DFT results

Calculations on a disordered solid solution of Zn<sub>x</sub>Mg<sub>1−x</sub>O (x = 0.867) (P6<sub>3</sub>mc, no. 186) with DFT (r2SCAN) yield a heat of mixing of -1.9 meV per atom, a regular-solution interaction parameter of -0.032 eV per shared site, a mass density of 5.34 g/cc and an excess volume relative to Vegard's law of 0.0 %.

Calculations on a disordered solid solution of B<sub>x</sub>Ni<sub>1−x</sub>As (x = 0.933) (F-43m, no. 216) with DFT (r2SCAN) yield a heat of mixing of 38.3 meV per atom, a regular-solution interaction parameter of 1.232 eV per shared site, a spin magnetisation per atom of 0.03 Bohr magnetons per atom, a mass density of 5.29 g/cc and an excess volume relative to Vegard's law of 0.1 %.

Calculations on a disordered solid solution of Cu<sub>x</sub>Ag<sub>1−x</sub>InTe<sub>2</sub> (x = 0.25) (I-42d, no. 122) with r²SCAN+rVV10 yield a heat of mixing of 3.0 meV per atom, a regular-solution interaction parameter of 0.063 eV per shared site, a mass density of 5.97 g/cc and an excess volume relative to Vegard's law of -0.1 %.

With r²SCAN+rVV10, we obtain for a random alloy of Pt0.952Mo0.048S2 (P-3m1) a heat of mixing of 16.5 meV per atom, a regular-solution interaction parameter of 1.089 eV per shared site, a spin magnetisation per atom of 0.03 Bohr magnetons per atom, a mass density of 7.48 g/cc and an excess volume relative to Vegard's law of 1.0 %.

Calculations on a random alloy of Fe0.5Co0.5Si (P213) with DFT (r2SCAN) yield a heat of mixing of -1.0 meV per atom, a regular-solution interaction parameter of -0.008 eV per shared site, a spin magnetisation per atom of 0.00 Bohr magnetons per atom, a mass density of 6.62 g/cc and an excess volume relative to Vegard's law of -0.2 %.

With DFT (r2SCAN), we obtain for a disordered solid solution of Ti<sub>1−x</sub>Re<sub>x</sub> (x = 0.25) (P6<sub>3</sub>/mmc, no. 194) (remark: The cell didn't keep the structure that is given, since the atoms of one kind of site moved 0.41 Å together, its atoms lie 0.40 Å (rms) from their sites and it was strained by 11%, so its values are those of a distorted form) a heat of mixing of -198.6 meV per atom, a regular-solution interaction parameter of -1.059 eV per shared site, a mass density of 8.50 g/cc and an excess volume relative to Vegard's law of -1.2 %.

Calculations on a random alloy of Al3BC3 (R-3m) with DFT (r2SCAN) (remark: The cell didn't keep the structure that is given, since its atoms lie 0.30 Å (rms) from their sites, so its values are those of a distorted form) yield a heat of mixing of 81.4 meV per atom, a regular-solution interaction parameter of 0.759 eV per shared site, a mass density of 2.92 g/cc and an excess volume relative to Vegard's law of 3.9 %.

With DFT (r2SCAN), we obtain for a random alloy of W0.75Cr0.25 (Im-3m) a heat of mixing of 129.5 meV per atom, a regular-solution interaction parameter of 0.691 eV per shared site, a mass density of 16.65 g/cc and an excess volume relative to Vegard's law of -0.6 %.

With r²SCAN+rVV10, we obtain for a disordered solid solution of Hg<sub>x</sub>Mg<sub>1−x</sub>S (x = 0.364) (F-43m, no. 216) a heat of mixing of 4.9 meV per atom, a regular-solution interaction parameter of 0.042 eV per shared site, a mass density of 4.25 g/cc and an excess volume relative to Vegard's law of -0.3 %.

With DFT (r2SCAN), we obtain for a random alloy of AgIn0.9Al0.1O2 (R-3m) a heat of mixing of 13.6 meV per atom, a regular-solution interaction parameter of 0.604 eV per shared site, a mass density of 7.12 g/cc and an excess volume relative to Vegard's law of -0.1 %.

Calculations on a disordered solid solution of Ni<sub>2</sub>Si<sub>0.125</sub>Ge<sub>0.875</sub>O<sub>4</sub> (Fd-3m, no. 227) with r²SCAN+U yield a heat of mixing of 0.8 meV per atom, a regular-solution interaction parameter of 0.053 eV per shared site, a spin magnetisation per atom of 0.00 Bohr magnetons per atom, a mass density of 5.95 g/cc and an excess volume relative to Vegard's law of 0.0 %.

Calculations on a random alloy of Zn0.875Cr0.125O (P63mc) with DFT (r2SCAN) yield a heat of mixing of 32.4 meV per atom, a regular-solution interaction parameter of 0.593 eV per shared site, a mass density of 5.62 g/cc and an excess volume relative to Vegard's law of 0.6 %.

With DFT (r2SCAN), we obtain for a disordered solid solution of LiNb<sub>x</sub>Ta<sub>1−x</sub>O<sub>3</sub> (x = 0.625) (R3c, no. 161) a heat of mixing of 1.1 meV per atom, a regular-solution interaction parameter of 0.024 eV per shared site, a mass density of 5.69 g/cc and an excess volume relative to Vegard's law of 0.0 %.

With r²SCAN+rVV10, we obtain for a disordered solid solution of Ge<sub>x</sub>Ag<sub>1−x</sub>S (x = 0.625) (Pnma, no. 62) a heat of mixing of -14.1 meV per atom, a regular-solution interaction parameter of -0.120 eV per shared site, a spin magnetisation per atom of 0.00 Bohr magnetons per atom, a mass density of 5.26 g/cc and an excess volume relative to Vegard's law of -6.2 %.

Calculations on a disordered solid solution of Cd<sub>x</sub>Zn<sub>1−x</sub>GeP<sub>2</sub> (x = 0.125) (I-42d, no. 122) with DFT (r2SCAN) yield a heat of mixing of 5.1 meV per atom, a regular-solution interaction parameter of 0.188 eV per shared site, a mass density of 4.23 g/cc and an excess volume relative to Vegard's law of 0.0 %.

Calculations on a disordered solid solution of Hf<sub>x</sub>Zr<sub>1−x</sub>Se<sub>3</sub> (x = 0.5) (P2<sub>1</sub>/m, no. 11) with r²SCAN+rVV10 yield a heat of mixing of 0.0 meV per atom, a regular-solution interaction parameter of 0.000 eV per shared site, a mass density of 6.47 g/cc and an excess volume relative to Vegard's law of 0.1 %.

With r²SCAN+U, we obtain for a random alloy of LaTi0.75Pd0.25O3 (Pnma) (remark: The cell didn't keep the structure that is given, since its atoms moved up to 1.2 Å from their sites, so its values are those of a distorted form) a heat of mixing of -85.2 meV per atom, a regular-solution interaction parameter of -2.272 eV per shared site, a mass density of 6.30 g/cc and an excess volume relative to Vegard's law of 3.4 %.

Calculations on a disordered solid solution of In<sub>x</sub>Ga<sub>1−x</sub>Se (x = 0.75) (P6<sub>3</sub>/mmc, no. 194) with r²SCAN+rVV10 yield a heat of mixing of 9.8 meV per atom, a regular-solution interaction parameter of 0.104 eV per shared site, a mass density of 5.35 g/cc and an excess volume relative to Vegard's law of 0.2 %.

With DFT (r2SCAN), we obtain for a disordered solid solution of La<sub>2</sub>Sn<sub>1.8</sub>Zr<sub>0.2</sub>O<sub>7</sub> (Fd-3m, no. 227) a heat of mixing of 0.6 meV per atom, a regular-solution interaction parameter of 0.036 eV per shared site, a mass density of 6.67 g/cc and an excess volume relative to Vegard's law of 0.0 %.

Calculations on a disordered solid solution of Y<sub>5</sub>Si<sub>0.75</sub>Sn<sub>2.25</sub> (P6<sub>3</sub>/mcm, no. 193) with DFT (r2SCAN) yield a heat of mixing of 12.4 meV per atom, a regular-solution interaction parameter of 0.176 eV per shared site, a spin magnetisation per atom of 0.05 Bohr magnetons per atom, a mass density of 5.50 g/cc and an excess volume relative to Vegard's law of 0.1 %.

Calculations on a disordered solid solution of ZnInAlTe<sub>4</sub> (I-4, no. 82) with r²SCAN+rVV10 yield a heat of mixing of 2.5 meV per atom, a regular-solution interaction parameter of 0.034 eV per shared site, a mass density of 5.34 g/cc and an excess volume relative to Vegard's law of 0.0 %.

Calculations on a random alloy of Y4.5Zr1.5FeSb2 (P-62m) with r²SCAN+rVV10 yield a heat of mixing of 38.4 meV per atom, a regular-solution interaction parameter of 0.308 eV per shared site, a spin magnetisation per atom of 0.00 Bohr magnetons per atom, a mass density of 6.03 g/cc and an excess volume relative to Vegard's law of -0.1 %.

With DFT (r2SCAN), we obtain for a disordered solid solution of Ba<sub>x</sub>Ca<sub>1−x</sub>WO<sub>4</sub> (x = 0.25) (I4<sub>1</sub>/a, no. 88) a heat of mixing of 20.5 meV per atom, a regular-solution interaction parameter of 0.655 eV per shared site, a mass density of 6.20 g/cc and an excess volume relative to Vegard's law of 0.3 %.

Calculations on a random alloy of BaTi0.905Sn0.095O3 (Pm-3m) with DFT (r2SCAN) (remark: The cell didn't keep the structure that is given, since the atoms of one kind of site moved 0.12 Å together, so its values are those of a distorted form) yield a heat of mixing of -7.2 meV per atom, a regular-solution interaction parameter of -0.415 eV per shared site, a mass density of 6.08 g/cc and an excess volume relative to Vegard's law of 1.8 %.